Calculated properties

crystal & symmetry & system & theory & result \\
\hline
fcc Ir & Fm-3m & -2.25% uniaxial strain along [111], other dimensions held & r2SCAN+D3(BJ) & product of resistivity and electron mean free path in the ab plane 3.614 10⁻¹⁶ Ω m²; c-axis resistivity–mean free path product 3.779 10⁻¹⁶ Ω m²; strain energy per atom 17.76 meV per atom; tension-positive uniaxial stress -18.73 GPa \\
W2IrRh & P4/mmm & - & r2SCAN & product of resistivity and electron mean free path in the ab plane 7.498 10⁻¹⁶ Ω m²; c-axis resistivity–mean free path product 11.64 10⁻¹⁶ Ω m² \\